compound; symmetry; theory; remark; result
Cs2HgS; Fm-3m; vdW-DF-C09; -; unit cell volume (Z = 4) 544.8 Å³
MoPt2-type VPt₂; Immm; BEEF-vdW; -; "unit cell volume 89.16 Å³; number of atoms in the cell 6"
α-LiBO₂; -; MACE-MPA-0 (a learned potential that was trained on PBE), at its own relaxed structure and not DFT's; -; "unit cell volume 161.4 Å³; number of formula units Z 4; volume per atom 10.09 Å³"
K₄Mg₂ZrTiSi₄; P-42m; r2SCAN; -; "unit cell volume 331.4 Å³; number of atoms in the cell 12"
double perovskite Ba₂LiReO₆; Fm-3m; SevenNet-0 (machine-learned potential); -; "unit cell volume (40 atoms) 557.4 Å³; volume per atom 13.93 Å³"
Zr₃N (zirconium nitride); P-31c; vdW-DF3-opt1; -; unit cell volume (Z = 4) 286.7 Å³
CaY3; Pmm2; SCAN; -; unit cell volume (Z = 1) 138.1 Å³
Mg-Au-Cd-Ga compound Mg₄Au₄Cd₃Ga; P-43m; PBEsol; -; "unit cell volume (12 atoms) 256.2 Å³; volume per atom 21.35 Å³"
AgSbTe₂; I-42d; r²SCAN+rVV10; -; "unit cell volume 428.3 Å³; number of atoms in the cell 16"
Mn-Ga compound MnGa₄; Im-3m; HSE06+D3; -; "unit cell volume 172.0 Å³; number of formula units Z 2; volume per atom 17.20 Å³"
LaCoGeN; P4/nmm; vdW-DF3-opt2; -; "unit cell volume 125.9 Å³; number of formula units Z 2; volume per atom 15.74 Å³"
Sc₄AlInN₆ (scandium aluminum indium nitride); Cmmm; vdW-DF-cx; -; unit cell volume (24 atoms) 266.5 Å³
MnCo₂B₄ (manganese cobalt boride); Immm; HISS; doubtful; "unit cell volume 107.9 Å³; number of formula units Z 2"
half-Heusler DyNiSb; -; r2SCAN; -; unit cell volume (12 atoms) 253.1 Å³
Ca₂CoVO₆ (calcium cobalt vanadium oxide); P2₁/m; r²SCAN+U; -; unit cell volume (20 atoms) 215.4 Å³
Cs₂Cu₃PdF₁₂ (cesium copper palladium fluoride); R-3m; r2SCAN; -; unit cell volume (hexagonal axes, 54 atoms) 853.2 Å³
La-In compound LaIn₃; Pm-3m; WC; -; "unit cell volume 104.7 Å³; number of formula units Z 1"
Sc-Pd-In compound Sc₆PdIn₂; P-62m; r2SCAN; -; unit cell volume (Z = 1) 205.1 Å³
CaIn2AsP; P-3m1; PBE; -; "unit cell volume (Z = 2) 264.3 Å³; volume per atom 26.43 Å³"
wurtzite MnSe; -; HSE06; -; unit cell volume (4 atoms) 103.5 Å³
Li₃AuBr₄ (lithium gold bromide); I4/mmm; PBE; -; "unit cell volume (Z = 2) 363.5 Å³; volume per atom 22.72 Å³"
Li-Mg compound LiMg; Fd-3m; r2SCAN; -; "unit cell volume 338.2 Å³; number of atoms in the cell 16"
AlN (aluminum nitride); P4₂/mnm; r2SCAN; -; "unit cell volume 86.43 Å³; number of atoms in the cell 8"
CsAgHg₂I₆ (cesium silver mercury iodide); P1; r²SCAN+rVV10; -; unit cell volume (10 atoms) 408.3 Å³